Computed values

* HfTaW4 (space group Cmmm): GGA-PBEsol volume of the conventional unit cell 199.5 Å³, number of atoms in the cell 12
* hexagonal CuLuSn (space group P63/mmc, no. 194): HSE12s+SOC unit cell volume (Z = 2) 126.7 Å³, volume per atom 21.12 Å³